Q: What does r2SCAN+U give for O₂₄P₆Ti₃V₂W (space group R3)?
A: The 11 component of the elastic stiffness tensor in Voigt notation is 225 GPa, the 12 component of the elastic stiffness tensor in Voigt notation is 113 GPa, the 13 component of the elastic stiffness tensor in Voigt notation is 96.1 GPa, the 33 component of the elastic stiffness tensor in Voigt notation is 169 GPa, the 44 component of the elastic stiffness tensor in Voigt notation is 70.3 GPa and the 14 component of the elastic stiffness tensor in Voigt notation is -2.8 GPa.

Task: estimate the r2SCAN+rVV10 result for BaS₂Se (space group C2/c).
Answer: 44 component of the elastic stiffness tensor in Voigt notation 12.7 GPa, 55 component of the elastic stiffness tensor in Voigt notation 14.9 GPa, 66 component of the elastic stiffness tensor in Voigt notation 15.6 GPa, 15 component of the elastic stiffness tensor in Voigt notation 12.8 GPa, 25 component of the elastic stiffness tensor in Voigt notation 15.6 GPa and 35 component of the elastic stiffness tensor in Voigt notation 8.9 GPa

Task: estimate the r²SCAN result for Cr₃Ga₄ (space group C2/m).
Answer: 44 component of the elastic stiffness tensor in Voigt notation 70.8 GPa, 55 component of the elastic stiffness tensor in Voigt notation 64.4 GPa, 66 component of the elastic stiffness tensor in Voigt notation 55.7 GPa, 15 component of the elastic stiffness tensor in Voigt notation 7.2 GPa, 25 component of the elastic stiffness tensor in Voigt notation 4.5 GPa and 35 component of the elastic stiffness tensor in Voigt notation 1.8 GPa

Q: What does r2SCAN+rVV10 give for MnSbSe3 (space group Pnma)?
A: The 11 component of the elastic stiffness tensor in Voigt notation is 54.2 GPa, the 12 component of the elastic stiffness tensor in Voigt notation is 26.7 GPa, the 13 component of the elastic stiffness tensor in Voigt notation is 30.4 GPa, the 22 component of the elastic stiffness tensor in Voigt notation is 84.8 GPa, the 23 component of the elastic stiffness tensor in Voigt notation is 24.1 GPa and the 33 component of the elastic stiffness tensor in Voigt notation is 55.6 GPa.

Task: estimate the r²SCAN result for YFe2Ga (space group Pmma).
Answer: 44 component of the elastic stiffness tensor in Voigt notation 58.5 GPa, 55 component of the elastic stiffness tensor in Voigt notation 33.3 GPa and 66 component of the elastic stiffness tensor in Voigt notation 76.8 GPa

Q: What does r²SCAN give for MoSb₄Ti (space group Cm)?
A: The 46 component of the elastic stiffness tensor in Voigt notation is 5.9 GPa.

Task: estimate the r²SCAN result for Cs2Cu2P6O18·8H2O (space group P-1).
Answer: 44 component of the elastic stiffness tensor in Voigt notation 16.5 GPa, 55 component of the elastic stiffness tensor in Voigt notation 14.8 GPa, 66 component of the elastic stiffness tensor in Voigt notation 10.6 GPa, 14 component of the elastic stiffness tensor in Voigt notation 0.3 GPa, 15 component of the elastic stiffness tensor in Voigt notation -0.2 GPa and 16 component of the elastic stiffness tensor in Voigt notation -7.2 GPa

Task: estimate the r²SCAN result for MgOSc₂ (space group R-3m).
Answer: 11 component of the elastic stiffness tensor in Voigt notation 180 GPa, 12 component of the elastic stiffness tensor in Voigt notation 34.8 GPa, 13 component of the elastic stiffness tensor in Voigt notation 36.2 GPa, 33 component of the elastic stiffness tensor in Voigt notation 157 GPa, 44 component of the elastic stiffness tensor in Voigt notation 31.9 GPa and 14 component of the elastic stiffness tensor in Voigt notation 30.5 GPa